LiTaO$_{3}$ in R-3c, #167 by r2SCAN (remark: has imaginary modes) -> electronic dielectric constant 4.90, n 2.21, birefringence δ 0.087, sub-gap reflectivity R 0.142, optical polarizability 7.15 Å³ per formula unit, maximum polar LO phonon wavenumber 840 cm⁻¹ [measured: LiTaO3 (R3c): electronic permittivity 4.53 (single crystal, along c, 300 K, infrared reflectivity fit), refractive index 2.18 (at 633 nm, zero field), size of the birefringence 0.006 (single crystal, at 589 nm)]
Na$_{4}$SnO$_{3}$ in Cc, #9 by HSE06 -> electronic dielectric constant 3.34, n 1.83, birefringence δ 0.048, sub-gap reflectivity R 0.085, optical polarizability 13.8 Å³ per formula unit
MnC6N2H4Br2 in P21 by r2SCAN+rVV10 and HSE06 -> electronic dielectric constant 3.08, lattice contribution to the static dielectric constant 1.86, n 1.75, birefringence δ 0.208, sub-gap reflectivity R 0.075, optical polarizability 21.4 Å³ per formula unit
InSbS$_{4}$ in Imma, #74 by r2SCAN -> electronic dielectric constant 6.61, lattice contribution to the static dielectric constant 6.49, n 2.57, birefringence δ 0.266, sub-gap reflectivity R 0.193, optical polarizability 22.4 Å³ per formula unit
AgAlTeS in Cc, #9 by HSE06 -> electronic dielectric constant 6.23, n 2.50, birefringence δ 0.085, sub-gap reflectivity R 0.183, optical polarizability 15.3 Å³ per formula unit
phenacite (Be$_{2}$SiO$_{4}$) by r2SCAN -> electronic dielectric constant 2.74, lattice contribution to the static dielectric constant 3.19, n 1.66, birefringence δ 0.014, sub-gap reflectivity R 0.061, optical polarizability 5.40 Å³ per formula unit [measured: refractive index 1.654 (phenacite, at 589 nm, single listed index), size of the birefringence 0.016 (phenakite, single crystal, at 589 nm)]
Rb$_{2}$SnSi$_{3}$O$_{9}$ in P6$_{3}$/m, #176 by HSE06 -> electronic dielectric constant 2.61, n 1.62, birefringence δ 0.008, sub-gap reflectivity R 0.055, optical polarizability 17.9 Å³ per formula unit
BaMo$_{2}$O$_{4}$(PO$_{4}$)$_{2}$ in P2$_{1}$/c, #14 by r2SCAN -> electronic dielectric constant 3.40, lattice contribution to the static dielectric constant 7.90, n 1.84, birefringence δ 0.133, sub-gap reflectivity R 0.088, optical polarizability 24.4 Å³ per formula unit
monoclinic Gd$_{2}$MoO$_{6}$ by HSE06, on the structure from r2SCAN+U -> electronic dielectric constant 4.22
CaLaFeWO$_{6}$ in P1, #1 by r2SCAN+U and HSE06 -> electronic dielectric constant 4.82, lattice contribution to the static dielectric constant 17.9, n 2.20, birefringence δ 0.029, sub-gap reflectivity R 0.140, optical polarizability 16.7 Å³ per formula unit
3R-MoSeS by r2SCAN and r2SCAN+rVV10 -> electronic dielectric constant 12.6, lattice contribution to the static dielectric constant 0.24, n 3.55, birefringence δ 1.407, sub-gap reflectivity R 0.314, optical polarizability 11.0 Å³ per formula unit
Li2SO4·H2O in P21 by HSE06 -> electronic dielectric constant 2.15, n 1.47, birefringence δ 0.031, sub-gap reflectivity R 0.036, optical polarizability 6.78 Å³ per formula unit [measured: refractive index 1.4722 (single crystal, at 404.7 nm, least principal value, 298 K), size of the birefringence 0.025 (single crystal, at 532 nm)]
elpasolite-type (NH$_{4}$)$_{2}$NaGaF$_{6}$ by r2SCAN (remark: has imaginary modes) -> electronic dielectric constant 2.08, n 1.44, birefringence δ 0.000, sub-gap reflectivity R 0.033, optical polarizability 9.59 Å³ per formula unit, maximum polar LO phonon wavenumber 3522 cm⁻¹
Ba$_{3}$Mo$_{2}$O$_{2}$(PO$_{4}$)$_{4}$ in P-1, #2 by r2SCAN+U and HSE06 -> electronic dielectric constant 3.03, lattice contribution to the static dielectric constant 7.84, n 1.74, birefringence δ 0.045, sub-gap reflectivity R 0.073, optical polarizability 37.8 Å³ per formula unit
AgCuAl$_{2}$Te$_{4}$ in I-42m, #121 by r2SCAN and r2SCAN+rVV10 -> electronic dielectric constant 8.17, lattice contribution to the static dielectric constant 1.71, n 2.86, birefringence δ 0.069, sub-gap reflectivity R 0.232, optical polarizability 38.4 Å³ per formula unit
CuMnInTe3 in Cm by HSE06 -> electronic dielectric constant 8.12, n 2.85, birefringence δ 0.063, sub-gap reflectivity R 0.231, optical polarizability 30.4 Å³ per formula unit
As$_{2}$Se$_{2}$S in C2/m, #12 by r2SCAN and r2SCAN+rVV10 -> electronic dielectric constant 13.9, lattice contribution to the static dielectric constant 30.1, n 3.73, birefringence δ 1.382, sub-gap reflectivity R 0.333, optical polarizability 23.0 Å³ per formula unit [measured: As2Se2S (amorphous): refractive index 2.7 (at 1550 nm)]
CaAg$_{2}$SnF$_{8}$ in P2/m, #10 by r2SCAN (remark: has imaginary modes) -> electronic dielectric constant 2.52, n 1.59, birefringence δ 0.032, sub-gap reflectivity R 0.052, optical polarizability 13.9 Å³ per formula unit, maximum polar LO phonon wavenumber 591 cm⁻¹
SrCaCrNbO$_{6}$ in Pc, #7 by HSE06 -> electronic dielectric constant 4.67, n 2.16, birefringence δ 0.008, sub-gap reflectivity R 0.135, optical polarizability 15.6 Å³ per formula unit
SrAu$_{2}$S$_{2}$ in I4$_{1}$/amd, #141 by r2SCAN and r2SCAN+rVV10 -> electronic dielectric constant 6.45, lattice contribution to the static dielectric constant 5.92, n 2.54, birefringence δ 0.021, sub-gap reflectivity R 0.189, optical polarizability 18.3 Å³ per formula unit
BaCd2P2 in P-3m1 by HSE06 -> electronic dielectric constant 9.52, n 3.09, birefringence δ 0.104, sub-gap reflectivity R 0.261, optical polarizability 22.4 Å³ per formula unit
alpha-Zn2V2O7 in C2/c by r2SCAN -> electronic dielectric constant 4.15, lowest optical phonon frequency at Γ 73 cm⁻¹, maximum phonon frequency ω$_{max}$ at Γ (with NAC) 997 cm⁻¹, mean infrared-active phonon frequency 245 cm⁻¹
6R-PbI$_{2}$ by HSE06 -> electronic dielectric constant 5.39, n 2.32, birefringence δ 0.306, sub-gap reflectivity R 0.158, optical polarizability 18.1 Å³ per formula unit [measured: PbI2 (P-3m1): electronic permittivity 5.9 (along c, infrared reflectivity), refractive index 2.7]
huntite-type ErFe3(BO3)4 in R32 by HSE06 -> electronic dielectric constant 3.83, n 1.96, birefringence δ 0.077, sub-gap reflectivity R 0.105, optical polarizability 23.0 Å³ per formula unit